{"formula": "InMg2N", "sg": "P63/mmc", "xc": "DFT-r2SCAN", "energy of formation [eV/atom]": -0.6}